DFT results

- Ag2HgIBr3 (Cm): r2SCAN+rVV10 shifted to the HSE06 gap RI (long-wavelength limit) 2.32, ion-clamped dielectric constant 5.36, real refractive index (589 nm) 2.52, optical anisotropy Δn in the long-wavelength limit 0.288, birefringence at a wavelength of 589 nm 0.424, direct absorption edge (α = 1 μm⁻¹) 2.40 eV
- HfxSn1−xO2 (x = 0.875) (P21/c, #14), statistically disordered mixed crystal: DFT-r2SCAN energy of mixing 18.5 meV/atom, alloy interaction parameter 0.508 eV per shared site, density 9.71 g/cm³, excess volume relative to Vegard's law -0.2 %
- wolframite InTaO4 (P2/c), interstitial H: r2SCAN with HSE06 band edges ZPL (h⁺ capture at q = 0) 4.58 eV, relaxation energy for hole capture in charge state 0 0.93 eV, mean phonon energy of the q → q + 1 hole-capture transition with q = 0 77 meV, lower-bound estimate of the Huang–Rhys parameter S for hole trapping in charge state 0 12.2, classical barrier ΔEb for non-radiative hole capture in the 0 charge state 3.56 eV, PL peak position for radiative hole capture by the 0 charge state 3.64 eV
- tetragonal ScRhIrSi2 (I-4m2, #119): PBEsol + SOC TCR at room temperature 0.38 % per K, 77 K resistivity 2.8 μΩ cm, resistivity of a 8 nm nanowire along the most favorable of the three axes at room temperature 23 μΩ cm, current-weighted carrier mean free path ℓ (300 K) 8.4 nm, τ_Drude (300 K) 13 fs, electron thermal conductivity ke at room temperature (WF law) 38 W/mK
- Rb3Mg2I2Br5 (I4/mmm): r2SCAN+rVV10 shifted to the HSE06 gap RI (long-wavelength limit) 1.80, ion-clamped dielectric constant 3.25, real refractive index (589 nm) 1.84, optical anisotropy Δn in the long-wavelength limit 0.020, birefringence at a wavelength of 589 nm 0.024, Abbe's number 30
- spinel HgCr2O4: r2SCAN+U Curie temperature 35 K, TMF 65 K, paramagnetic Curie temperature θp 65 K, spin-wave bandwidth 18 meV, magnon stiffness 9.1 meV Å², exchange stiffness A 0.27 pJ/m; vs lab value: Curie-Weiss temperature = -32 K (spinel)
- monoclinic La8Co2C (C2/m, #12): DFT-r2SCAN 2p orbital population per C atom (occupied states) 3.1, DOS-weighted average of E − EF over occupied C 2p states -1.91 eV
- tetragonal ScTi2Ga4 (I4/mmm, #139): PET-OMAD-S (machine-learned potential) formation energy -0.6 eV atom⁻¹
- NiCu4Sn (F-43m): HSEsol minimum optical phonon frequency ω_min at the Γ point (imaginary modes negative) 13.45 cm⁻¹
- tetragonal CeMg2H7 (P41212, #92): DFT-r2SCAN 5d orbital population per Ce atom (occupied states) 2.1, band center ε_5d − E_VBM of occupied Ce states -4.38 eV, 4f orbital population per Ce atom (occupied states) 1.2, band center ε_4f − E_VBM of occupied Ce states -0.42 eV, 1s orbital population per H atom (occupied states) 1.4, band center ε_1s − E_VBM of occupied H states -4.47 eV
- TaNbMn2 (Fm-3m): DFT-r2SCAN plasma energy 4.90 eV, Fermi-surface rms average of vF 7.21 ×10⁵ m/s, ρ0 × λ 15.1 ×10⁻¹⁶ Ω m²
- monoclinic In(TeO3)F (P21/c, #14), hole transport: HSE06 + SOC thermoelectric power at room temperature and a carrier density of 1e+18 cm⁻³ 662 μV/K, thermoelectric power at room temperature and a carrier density of 1e+19 cm⁻³ 464 μV/K, thermoelectric power at room temperature and a carrier density of 1e+20 cm⁻³ 268 μV/K, thermoelectric power at room temperature and a carrier density of 1e+21 cm⁻³ 100 μV/K